First-principles data

- Sr$_2$PuHfN$_4$ in P2/m: r2SCAN mean Bader basin volume (Sr) 16.6 Å³, mean Bader basin volume (Pu) 16.7 Å³, mean Bader basin volume (Hf) 11.5 Å³, mean Bader basin volume (N) 15.3 Å³
- scheelite-type lead(II) tungstate: r2SCAN mean Bader basin volume (Pb) 20.2 Å³, mean Bader basin volume (W) 10.5 Å³, mean Bader basin volume (O) 14.9 Å³
- Zr$_3$NbZn$_2$ in Cmmm: r2SCAN mean Bader basin volume (Zr) 17.1 Å³, mean Bader basin volume (Nb) 22.9 Å³, mean Bader basin volume (Zn) 20.3 Å³
- Ta2Ru3Si2 in R3m: r2SCAN mean Bader basin volume (Ta) 13.3 Å³, mean Bader basin volume (Ru) 17.3 Å³, mean Bader basin volume (Si) 14.4 Å³
- TiTa$_5$Nb$_2$ in I4/mmm: r2SCAN mean Bader basin volume (Ti) 11.4 Å³, mean Bader basin volume (Ta) 19.4 Å³, mean Bader basin volume (Nb) 17.3 Å³
- Zr10Ge6C in P-31m: r2SCAN mean Bader basin volume (Zr) 15.7 Å³, mean Bader basin volume (Ge) 24.3 Å³, mean Bader basin volume (C) 14.8 Å³
- C17H14BFN2O2 in P21: r2SCAN+rVV10 mean Bader basin volume (C) 11.0 Å³, mean Bader basin volume (H) 6.2 Å³, mean Bader basin volume (B) 1.4 Å³, mean Bader basin volume (O) 13.7 Å³, mean Bader basin volume (N) 13.2 Å³, mean Bader basin volume (F) 15.5 Å³
- Cs$_2$GeOSeS in C2/m: r2SCAN+rVV10 mean Bader basin volume (Cs) 39.8 Å³, mean Bader basin volume (Ge) 12.2 Å³, mean Bader basin volume (O) 19.3 Å³, mean Bader basin volume (Se) 43.3 Å³, mean Bader basin volume (S) 37.2 Å³